{"formula": "antifluorite magnesium germanide", "sg": "Fm-3m, #225", "xc": "HISS", "frequency of the lowest Γ-point optical mode (negative values denote imaginary frequencies) [cm-1]": 220.7}
{"formula": "hexagonal In6SrBa4", "sg": "P-6m2, #187", "xc": "PBEsol", "DOS within ~0.4 eV of EF [states/eV per atom]": 0.701}
{"formula": "tetragonal Ni15Fe4Nb", "sg": "P4/mmm, #123", "xc": "r2SCAN", "average Bader charge of Nb [e]": 1.27, "average Bader charge of Fe [e]": 0.53, "average Bader charge of Ni [e]": -0.23}
{"formula": "Sr2CaP4", "sg": "Fdd2", "xc": "r2SCAN and r2SCAN+rVV10", "electronic contribution to the dielectric constant": 8.52, "ionic dielectric constant ε_ion": 7.26, "n": 2.92, "birefringence Δn": 0.286, "sub-bandgap reflectance": 0.240, "electronic part of the polarisability (αel) [Å³ per formula unit]": 29.4}
{"formula": "amorphous B59La23Ti18 oxide", "xc": "r2SCAN", "remark": "a learned potential made the glass", "εs": 12.927}
{"formula": "TiW", "sg": "Pbcm", "xc": "r2SCAN", "plasma frequency [eV]": 3.75, "rms band velocity at the Fermi level [×10⁵ m/s]": 2.61, "ρλ [×10⁻¹⁶ Ω m²]": 10.3, "minimum plasma energy ħω_p [eV]": 3.16, "plasma frequency along the direction where it is highest [eV]": 4.29, "resistivity × MFP along the best axis [×10⁻¹⁶ Ω m²]": 7.60}
{"formula": "Cu2Ag7", "sg": "P-31m", "case": "at 12 GPa", "xc": "AM05", "DOS within ~0.2 eV of EF [states/eV per atom]": 0.226}
{"formula": "rock-salt beryllium oxide(331) slab", "xc": "r2SCAN", "valence band maximum below the vacuum level [eV]": 7.5}
{"formula": "cubic InMn4Hf", "sg": "F-43m, #216", "case": "V_In^×, 24-atom cell, from the pure elements", "xc": "PBEsol", "formation enthalpy [eV]": 3.1}
{"formula": "orthorhombic NaFeF3 (sodium iron trifluoride)", "sg": "Cmcm, #63", "xc": "r2SCAN+U", "specific heat at constant volume at 298 K [J/(g K)]": 0.812}
{"formula": "monoclinic Ni8Si2As", "sg": "C2/m, #12", "xc": "r2SCAN", "arsenic 4p occupation number per atom": 3.8, "normalized first moment of the occupied As 4p projected density of states about EF [eV]": -5.47}
{"formula": "tetragonal InPdBaGe2", "sg": "I4mm, #107", "xc": "r2SCAN", "absolute value of eQV_zz/h at the palladium nucleus [MHz]": 12.6, "highest Pd NQR frequency [MHz]": 3.78, "Vzz at the In nucleus [×10²¹ V/m²]": -8.18, "η of the EFG at In": 0.00, "absolute value of eQV_zz/h at the indium nucleus [MHz]": 153, "highest In NQR frequency [MHz]": 25.5}